Calculated properties

cubic Sc2O3, scandium monovacancy adjacent to scandium-site zirconium (V_Sc–Zr_Sc) by DFT-HSE06 (remark: the host may rearrange around Zr_Sc–v_Sc(+2)) => total magnetic moment in charge state +2 2 μ_B
monoclinic HfO2 in P21/c, W on Hf's site next to a vacancy of Hf by DFT-HSE06 (remark: W_Hf–v_Hf(-4) may not be converged; W_Hf–v_Hf can rearrange into a lower defect) => total magnetic moment in charge state -4 2 μ_B
wurtzite AlN in P6_3mc, aluminum-site magnesium adjacent to aluminum-site boron (Mg_Al–B_Al) by DFT-HSE06 => total magnetic moment in charge state +1 2 μ_B, total magnetic moment in charge state 0 1 μ_B, total magnetic moment in charge state -1 0 μ_B
monoclinic Ga2O3, oxygen-site nitrogen adjacent to gallium-site germanium (N_O–Ge_Ga) by DFT-HSE06 => total magnetic moment in charge state +2 0 μ_B, total magnetic moment in charge state +1 1 μ_B, total magnetic moment in charge state 0 0 μ_B
monoclinic InGaZnO4 in P2/m, indium monovacancy adjacent to zinc-site lithium (V_In–Li_Zn), compositionally ordered alloy by DFT-HSE06 (remark: the host may rearrange around Li_Zn–v_In(-1); Li_Zn–v_In can rearrange into a lower defect) => total magnetic moment in charge state -1 1 μ_B
wurtzite GaN in P6_3mc, fluorine interstitial defect adjacent to gallium-site calcium (F_i–Ca_Ga) by DFT-HSE06 (remark: Ca_Ga–F_i(0) can rearrange into a lower defect; Ca_Ga–F_i can rearrange into a lower defect; another spin is within 0.1 eV) => total magnetic moment in charge state 0 2 μ_B
2H-WSe2, tungsten–selenium divacancy (V_W–V_Se) by DFT-HSE06 => total magnetic moment in charge state 0 0 μ_B
sapphire (Al2O3), aluminum monovacancy adjacent to aluminum-site carbon (V_Al–C_Al) by DFT-HSE06 (remark: C_Al–v_Al(-3) may not be converged) => total magnetic moment in charge state -3 1 μ_B
zircon (ZrSiO4), zirconium-site yttrium adjacent to silicon-site phosphorus (Y_Zr–P_Si) by DFT-HSE06 => total magnetic moment in charge state +1 1 μ_B, total magnetic moment in charge state 0 0 μ_B, total magnetic moment in charge state -2 0 μ_B
h-BN in P63/mmc, B on N's site next to Be on B's site by DFT-HSE06 => total magnetic moment in charge state 0 1 μ_B, total magnetic moment in charge state -1 0 μ_B, total magnetic moment in charge state -2 1 μ_B
4H-SiC, silicon-site vanadium adjacent to silicon-site germanium by DFT-HSE06 => total magnetic moment in charge state +1 0 μ_B, total magnetic moment in charge state 0 1 μ_B, total magnetic moment in charge state -1 2 μ_B
wurtzite ZnO, zinc-site tin adjacent to oxygen-site fluorine (Sn_Zn–F_O) by DFT-HSE06 => total magnetic moment in charge state +3 0 μ_B, total magnetic moment in charge state +1 0 μ_B
alpha-quartz SiO2 in P3_221, silicon-site gallium adjacent to silicon-site carbon (Ga_Si–C_Si) by DFT-HSE06 => total magnetic moment in charge state 0 1 μ_B, total magnetic moment in charge state -1 0 μ_B
alpha-Ge, substitutional sulfur impurity adjacent to a substitutional arsenic impurity (S_Ge–As_Ge) by DFT-HSE06 => total magnetic moment in charge state +1 0 μ_B
m-ZrO2, zirconium-site strontium adjacent to zirconium-site germanium (Sr_Zr–Ge_Zr) by DFT-HSE06 (remark: the host may rearrange around Ge_Zr–Sr_Zr(0)) => total magnetic moment in charge state 0 0 μ_B
β-Si3N4, silicon monovacancy adjacent to silicon-site carbon (V_Si–C_Si) by DFT-HSE06 (remark: C_Si–v_Si(+1) can rearrange into a lower defect; the host may rearrange around C_Si–v_Si(+1); C_Si–v_Si can rearrange into a lower defect; another spin is within 0.1 eV) => total magnetic moment in charge state +1 3 μ_B
bixbyite In2O3, indium-site hafnium adjacent to indium-site germanium (Hf_In–Ge_In) by DFT-HSE06 => total magnetic moment in charge state +2 0 μ_B
zinc-blende AlAs in F-43m, aluminum-site silicon adjacent to arsenic-site carbon (Si_Al–C_As) by DFT-HSE06 => total magnetic moment in charge state 0 0 μ_B
alpha-quartz GeO2 in P3_121, germanium-site hafnium adjacent to oxygen-site fluorine (Hf_Ge–F_O) by DFT-HSE06 (remark: F_O–Hf_Ge(-1) has rearranged away from the named sites) => total magnetic moment in charge state -1 0 μ_B
cubic GaAs, gallium-site tin adjacent to arsenic-site selenium (Sn_Ga–Se_As) by DFT-HSE06 => total magnetic moment in charge state +2 0 μ_B, total magnetic moment in charge state 0 0 μ_B
sinoite (Si2N2O), silicon–oxygen divacancy (V_Si–V_O) by DFT-HSE06 (remark: the host may rearrange around v_O–v_Si(+2); a lower state of v_O–v_Si(+2) may be missing) => total magnetic moment in charge state +2 0 μ_B
hexagonal La2O3 in P-3m1, oxygen self-interstitial adjacent to lanthanum-site germanium (O_i–Ge_La) by DFT-HSE06 => total magnetic moment in charge state +3 0 μ_B, total magnetic moment in charge state +2 1 μ_B, total magnetic moment in charge state +1 0 μ_B, total magnetic moment in charge state -1 0 μ_B
cubic CdTe, tellurium monovacancy adjacent to tellurium-site phosphorus (V_Te–P_Te) by DFT-HSE06 (remark: the host may rearrange around P_Te–v_Te(-1)) => total magnetic moment in charge state -1 0 μ_B